LiGa2Al (space group P4/mmm), (311) slab by r2SCAN meta-GGA → surface energy 0.78 J m-2
La3RuI3 (space group P2_1/m), conduction electrons by r²SCAN+SOC (remark: The undoped crystal's own electrons and holes change the coefficient by 10 μV/K or more up to 10²⁰ per cm³ at 300 K, up to 10²¹ at 600 K and up to 10²¹ at 900 K, and the second set's often at heavier doping and lower temperature too. Those values, of which some even have their sign reversed, hang on the overlap, and on giving electrons and holes the same relaxation time. r2SCAN can close a real gap. HSE06 gives these bands a gap of 0.14 eV) → thermoelectric power (TEP) at 900 K with doping of 1e+18 per cubic centimetre 27 uV/K, thermoelectric power (TEP) at 900 K with doping of 1e+19 per cubic centimetre 26 uV/K, thermoelectric power (TEP) at 900 K with doping of 1e+20 per cubic centimetre 18 uV/K, thermoelectric power (TEP) at 900 K with doping of 1e+21 per cubic centimetre -26 uV/K